{"formula": "Mg5Pt", "sg": "Pmma, No. 51", "xc": "r2SCAN", "bandwidth of hyperbolic dispersion [eV]": 0.00, "average interband ε₂ between 800 and 2500 nm": 54}
{"formula": "Mg2CuZn", "sg": "Cmcm, No. 63", "xc": "r2SCAN", "bandwidth of hyperbolic dispersion [eV]": 0.00, "average interband ε₂ between 800 and 2500 nm": 58}
{"formula": "V4CuAuC2", "sg": "P-6m2", "xc": "r2SCAN", "bandwidth of hyperbolic dispersion [eV]": 0.00, "average interband ε₂ between 800 and 2500 nm": 39}
{"formula": "Zn7Ga5", "sg": "C2/m", "xc": "r2SCAN", "bandwidth of hyperbolic dispersion [eV]": 0.00, "average interband ε₂ between 800 and 2500 nm": 86}
{"formula": "Ni5Cu2Zn", "sg": "I4/mmm, No. 139", "xc": "r2SCAN", "bandwidth of hyperbolic dispersion [eV]": 0.00, "average interband ε₂ between 800 and 2500 nm": 52}
{"formula": "MgRuIr2Ga4", "sg": "R-3m, No. 166", "xc": "r2SCAN", "bandwidth of hyperbolic dispersion [eV]": 0.06, "average interband ε₂ between 800 and 2500 nm": 22}
{"formula": "TaNb3Ni2", "sg": "Fmm2, No. 42", "xc": "r2SCAN", "bandwidth of hyperbolic dispersion [eV]": 0.00, "average interband ε₂ between 800 and 2500 nm": 59}
{"formula": "Ca2MgZn3In4", "sg": "P-4m2, No. 115", "xc": "r2SCAN", "bandwidth of hyperbolic dispersion [eV]": 0.00, "average interband ε₂ between 800 and 2500 nm": 22}